DFT results

crystal  space group  system  theory  remark  result
VAgTeO6  P-31c, trigonal  -  r2SCAN meta-GGA  -  first-neighbor distance r(V–O) 1.89 Å; first-neighbor distance r(Te–O) 1.93 Å; first-neighbor distance r(Ag–O) 2.43 Å
SnBi2AgSe5  Cmc21, orthorhombic  -  r²SCAN+rVV10  -  D(EF) with spin-orbit interaction 0.30 per eV per atom
YLaSbO2  I4mm, tetragonal  nitrogen-for-oxygen substitution, 1 in every 10 substituted  HSE06 hybrid DFT  doubtful: it includes the strain energy of another functional's geometry  substitutional energy 4.62 eV
La5Ta2O12  C2/m  -  r2SCAN meta-GGA  -  me* along b 2.9 m_e; electron effective mass me* at 2° from c 8.7 m_e
Ga3RhBa4  Pmm2, orthorhombic  -  r2SCAN meta-GGA  -  Ga 4p electron count per atom (filled states) 2.8; occupied Ga 4p band centre relative to EF -1.63 eV
Pd14NbTi  P4/mmm, tetragonal  -  r2SCAN meta-GGA  -  main component Vzz of the EFG tensor at Ti -1.43 ×10²¹ V/m²; (Vxx − Vyy)/Vzz at the Ti site 0.00; magnitude of the Ti quadrupole coupling constant 8.57 MHz; highest zero-field quadrupole resonance frequency of the Ti nuclei 1.84 MHz; main component Vzz of the EFG tensor at Nb -1.90 ×10²¹ V/m²; (Vxx − Vyy)/Vzz at the Nb site 0.00
Zn2SeS  P-4m2  -  LAK  -  directionally averaged hole effective mass (harmonic mean) 0.412 m_e
Cu2Ca3Ge4  C2/m, monoclinic  -  r2SCAN meta-GGA  -  E_f -0.57 eV per atom
NbAg3Te4  P-43m, cubic  -  r²SCAN+rVV10 and r²SCAN  -  maximum longitudinal piezoelectric modulus e 0.13 C m⁻²; maximum d33 over all directions 7.5 pC/N; largest shear piezoelectric strain coefficient 13.0 pC/N; magnitude of the hydrostatic piezoelectric strain constant 0.0 pC/N; longitudinal g_max 108 mV m/N; max. coupling kt² 0.7 %
CaCo3Si2  Imma  (010) surface  r2SCAN meta-GGA  -  surface formation energy 1.91 J/m2
tetragonal BiOCl  P4/nmm  Sn on Bi's site  r²SCAN+rVV10 with HSE06 band edges  further charges may be stable  free-to-bound emission linewidth at room temperature (hole capture in charge state -1) 0.55 eV
Pt3Ni4Mo  I4/mmm, tetragonal  -  r2SCAN meta-GGA  -  logarithmic volume derivative of the magnetic moment 8.42; bulk modulus under hydrostatic loading 242 GPa
Pt2CuAl  Cmmm  -  PET-OMAD-S (machine-learned potential)  -  polycrystalline shear modulus in the Voigt-Reuss-Hill approximation 77.40 GPa; Hill-averaged Young's modulus 205.5 GPa; ΔE (vs. P4/mmm phase) 38.05 meV/atom; Poisson's ratio from the Hill-averaged bulk and shear moduli 0.327; longitudinal wave velocity of the polycrystalline aggregate 4.537 km s⁻¹; polycrystalline shear wave velocity 2.299 km s⁻¹
CuAu-I ordered GaInAs2  -  (112) face  r2SCAN meta-GGA  -  surface IP 5.11 eV
Al5P4Sb  I-4, tetragonal  -1.5% equibiaxial strain in (001)  PET-OMAD-S (machine-learned potential)  -  elastic strain energy 3.355 meV/atom; average in-plane normal stress (+ tensile, − compressive) -1.676 GPa
amorphous P13S63Se24  -  -  r²SCAN+rVV10  a learned potential made the glass; its conductivities tend to be high  Cahill minimum lattice thermal conductivity at room temperature 0.29 W/m-K; Cahill–Pohl κ_min in the high-temperature limit 0.29 W/m-K; longitudinal wave velocity 2.36 km s⁻¹; transverse sound speed cT 1.24 km s⁻¹
Ga3Pd2Sr  P6/mmm, hexagonal  -  r2SCAN meta-GGA  -  optical dielectric constant (real part, 633 nm) -8.5; imaginary part of the dielectric constant at a wavelength of 633 nm 8.7
Ga4Co4Ba3  I-42m, tetragonal  -  r2SCAN meta-GGA  -  ρλ product along the least favorable axis 67.2 ×10⁻¹⁶ Ω m²
SrSiAs2  I-42d, tetragonal  (110) face  r²SCAN+rVV10  -  surface IP 4.13 eV
Pt2CoZr5  Pbam, orthorhombic  -  r2SCAN meta-GGA  -  interband ε2 at 0.5 eV 106; interband ε2 at 0.75 eV 65; interband ε2 at 1 eV 46; interband ε2 at 1.25 eV 36; interband ε2 at 1.5 eV 27; interband ε2 at 2 eV 20
C15 Mn2Tb  -  -  r2SCAN meta-GGA  -  interband ε2 at 3 eV 11; interband ε2 at 5 eV 6.5
BaLaPd4In2  P-6m2  -  r2SCAN meta-GGA  -  main component Vzz of the EFG tensor at Ba -13.5 ×10²¹ V/m²; (Vxx − Vyy)/Vzz at the Ba site 0.00; magnitude of the Ba quadrupole coupling constant 76.8 MHz; highest zero-field quadrupole resonance frequency of the Ba nuclei 38.4 MHz; main component Vzz of the EFG tensor at La -5.78 ×10²¹ V/m²; (Vxx − Vyy)/Vzz at the La site 0.00
CoCr5V6  Immm, orthorhombic  -  r2SCAN meta-GGA  -  average Bader charge of V 0.55 e; average Bader charge of Cr -0.40 e; average Bader charge of Co -1.26 e
beta-CaB4O7  -  germanium-for-boron substitution, crystallographic site 4b, atomic coordinates (0.12, 0.67, 0.49)  HSE06 hybrid DFT  -  (-1/+1) level relative to the valence band maximum 4.74 eV; (-1/+1) level's depth below the conduction band minimum 3.85 eV; (-3/-1) level relative to the valence band maximum 7.09 eV; (-3/-1) level's depth below the conduction band minimum 1.50 eV
AgAu7Ga2  I4/mmm  -  r2SCAN meta-GGA  -  E_f -0.09 eV per atom
GeAsP  P21, monoclinic  -  HSE06 hybrid DFT  -  calculated minimum direct band gap 1.92 eV; calculated band-gap energy (incl. SOC) 1.42 eV
C3H6NO5PZn  P21/c  -  r²SCAN+rVV10 shifted to the HSE06 gap  -  refractive index n (λ → ∞) 1.61; electronic dielectric constant 2.58; n(589 nm) 1.62; double refraction at long wavelengths 0.048; birefringence value (Δn) at λ = 589 nm 0.051; Abbe number 63
YSbTe  I4/mmm, tetragonal  -  r²SCAN+rVV10  -  mean interband ε″ (800–2500 nm) 9.3
Ni2ScSi2  I4/mmm, tetragonal  -  derived from VASP (r²SCAN) and from the RPA on formation and cohesion (on r²SCAN's orbitals)  -  RPA–DFT formation energy discrepancy 0.12 eV per atom
Te2O5  P21, monoclinic  nitrogen-for-oxygen substitution  the study of a defect (r²SCAN, along one configuration coordinate)  -  FWHM of the defect emission band at room temperature 0.62 eV; total Huang-Rhys (HR) factor of the defect centre 13.8
MnMgB2O5  P-1, triclinic  -  r²SCAN+U  -  average QTAIM atomic volume of Mg 4.7 Å^3; average QTAIM atomic volume of Mn 10.2 Å^3; average QTAIM atomic volume of B 1.5 Å^3; average QTAIM atomic volume of O 14.3 Å^3
Ir7Mg4As6  Im-3m, cubic  -  r2SCAN meta-GGA  -  one-dimensional rms displacement of Mg atoms at 0 K 0.061 Å; one-dimensional rms displacement of Ir atoms at 0 K 0.031 Å; one-dimensional rms displacement of As atoms at 0 K 0.036 Å